Simulation summary

Q: What does r²SCAN give for a single copper impurity atom in W-Tc compound W2Tc3 (P42/mnm, No. 136)?
A: The solution energy of Cu is 0.47 eV, the enthalpy of solution of Cu at saturation is 0.47 eV, the ΔV per Cu atom is -3.5 Å^3 and the excess of the dissolution enthalpy at saturation over its element-referenced value is 0.00 eV.